Formula & Symmetry & Theory & Result \\
\hline
BaV2Sb2 & Pmm2 & r²SCAN & unit-cell volume (70 atoms) 1884 Å³ \\
Sc3Pd2GaSn3 & P-6 & vdW-DF-C09 & unit-cell volume 178.6 Å³; number of atoms in the cell 9; volume per atom 19.84 Å³ \\